Simulation summary

Formula & Space group & Theory & Remark & Result \\
\hline
potassium platinum hydride K2PtH4 & I4/mmm & GGA-PBEsol & - & conventional cell volume 246.1 Å³; number of atoms in the cell 14 \\
scandium nickel phosphide ScNi2P2 & P-3m1 & SCAN+rVV10 & - & volume of the unit cell 70.99 Å³; number of atoms in the cell 5 \\
Si7C & Pmm2 & PET-MAD-S 1.6 (machine-learned potential) & - & unit-cell volume (Z = 1) 137.9 Å³ \\
intermetallic Mg3Ir2Ga7 & C2/c & r2SCAN meta-GGA & - & volume of the conventional unit cell 838.1 Å³; number of atoms in the cell 48; volume per atom 17.46 Å³ \\
chromium diarsenide & Pnnm & SevenNet-0 (machine-learned potential) & not the ground state; doubtful: it relaxed to a cell whose proportions differ from the given one's by over 8% & unit-cell volume 101.2 Å³; number of atoms in the cell 6 \\
intermetallic CaPdCuGa & R3m & r2SCAN+SOC & - & unit cell volume (hexagonal axes, Z = 3) 237.5 Å³ \\
intermetallic Cu2Pt3 & P-3m1 & MACE-MPA-0 (machine-learned potential) & - & unit-cell volume (Z = 1) 76.82 Å³ \\
Pt5AgP & P4/mmm & r2SCAN+rVV10 & - & volume of the conventional unit cell 107.5 Å³; number of atoms in the cell 7; volume per atom 15.36 Å³ \\
HT-lithium cobalt oxide & - & r2SCAN+rVV10 & - & cell volume (hexagonal axes, Z = 3) 94.32 Å³ \\
cesium potassium lead selenide CsKPbSe2 & C2/m & r2SCAN+rVV10 & - & volume of the unit cell 780.8 Å³; number of formula units Z 4 \\
cesium gold iodide Cs5AuI4 & C2/m & r2SCAN+rVV10 & - & unit cell volume (Z = 2) 904.6 Å³ \\
intermetallic TaNb3Bi4 & Pmm2 & GGA-PBE & - & unit cell volume 186.2 Å³; number of atoms in the cell 8 \\